Simulation summary

| formula | symmetry | method | remark | result |
|---|---|---|---|---|
| Ruddlesden-Popper TiEu2O4 | - | PET-OMat-S (machine-learned potential) | - | unit cell volume (Z = 2) 189.9 Å³ |
| BaMg2Sb2O8 | R-3 | PET-OMat-S+D3(BJ) (machine-learned potential) | - | cell volume (hexagonal axes) 555.7 Å³; number of atoms in the cell 39; volume per atom 14.25 Å³ |
| TaScO4 | P21212 | DFT (PBEsol) | - | volume of the unit cell (Z = 2) 139.6 Å³ |
| PdRu3Y4 | P4/mmm | rMS-RPBEl | - | unit cell volume (Z = 1) 160.5 Å³; volume per atom 20.07 Å³ |
| ZnCd2CaTe4 | R3m | DFT (r2SCAN) | - | unit cell volume (hexagonal axes, Z = 3) 853.4 Å³; volume per atom 35.56 Å³ |
| CeCuAl3 | Fmm2 | HISS | doubtful | unit cell volume (Z = 4) 384.9 Å³ |
| ordered Sc0.5In0.5N | R-3m | BLYP | - | unit-cell volume (hexagonal axes, 12 atoms) 151.7 Å³ |
| PbHg2ZnSe4 | Pm | DFT (r2SCAN) | - | cell volume V (8 atoms) 229.7 Å³ |
| AuBiBr6 | P-1 | r2SCAN+rVV10 | - | volume of the conventional unit cell 993.9 Å³; number of atoms in the cell 32; volume per atom 31.06 Å³ |
| Mg4Sr2Ba2SiGe3 | I4mm | DFT (r2SCAN) | - | volume of the conventional unit cell 659.3 Å³; number of atoms in the cell 24 |
| CdPd5P | P4/mmm | DFT (r2SCAN) | - | volume of the conventional unit cell 108.4 Å³; number of formula units Z 1 |
| CeKCsF6 | P-31c | DFT (r2SCAN) | - | conventional cell volume 441.0 Å³; number of formula units Z 2 |
| SnIr2RhMg2Y3 | Amm2 | DFT (r2SCAN) | - | unit cell volume 373.9 Å³; number of formula units Z 2 |
| PbLu2S4 | Fd-3m | DFT (r2SCAN) | - | volume of the unit cell (112 atoms) 3022 Å³ |
| ZrCaK2Se4 | P2/m | DFT (r2SCAN) | - | cell volume 224.6 Å³; number of formula units Z 1 |
| MgBaO2 | P3121 | DFT (r2SCAN) | - | unit cell volume (Z = 3) 203.6 Å³ |
| CuNi2Ti | P4/mmm | EAM (force field) | doubtful: it relaxed to a cell whose proportions differ from the given one's by over 8% | unit cell volume (Z = 1) 51.91 Å³ |
| Zr3Sn3P5N3 | P-6 | DFT (r2SCAN) | - | unit cell volume (Z = 1) 334.1 Å³ |
| Pt7PdSi4 | I-42m | HSE12 | - | conventional cell volume (Z = 2) 365.8 Å³ |
| Pt3SnS8 | P-3m1 | rev-vdW-DF2 | - | cell volume V 232.6 Å³; number of atoms in the cell 12; volume per atom 19.38 Å³ |
| Mg3SbAs | Pnma | r2SCAN+rVV10 | - | unit cell volume 524.6 Å³; number of atoms in the cell 20 |
| Hf2Sc2Ba4O11 | P4/mmm | hybrid DFT (HSE06) | - | cell volume 286.5 Å³; number of atoms in the cell 19; volume per atom 15.08 Å³ |
| Cs2HgSnTe4 | I-42m | DFT (r2SCAN) | - | unit-cell volume 649.9 Å³; number of atoms in the cell 16 |
| ordered HoGe0.25Si0.75 | Pmm2 | DFT (r2SCAN) | - | cell volume V (8 atoms) 171.0 Å³; volume per atom 21.38 Å³ |
| BiSb3S6 | R3m | PBE+D3 | - | conventional cell volume (hexagonal axes) 746.5 Å³; number of formula units Z 3 |
| MgO | Fm-3m | PET-OMAD-S (machine-learned potential) | - | volume of the unit cell 75.07 Å³; number of atoms in the cell 8; volume per atom 9.384 Å³ |
| scheelite-type YVO4 | I41/a | r2SCANh | - | cell volume 281.3 Å³; number of atoms in the cell 24 |
| AgSr2LiO4 | P4/mmm | optB86b-vdW | - | volume of the unit cell (8 atoms) 111.0 Å³ |
| Bi4Ag4Se7S | R3m | r2SCAN+D4 | - | cell volume (hexagonal axes) 1160 Å³; number of atoms in the cell 48 |
| Be2ThH2 | Pmna | DFT (r2SCAN) | - | unit cell volume (Z = 2) 112.6 Å³ |
| Na3TaSe2S2 | Fmm2 | HISS | - | unit-cell volume (Z = 4) 965.5 Å³ |
| HfCdBr6 | R3 | HSE06+D3 | - | unit cell volume (hexagonal axes, Z = 3) 719.3 Å³; volume per atom 29.97 Å³ |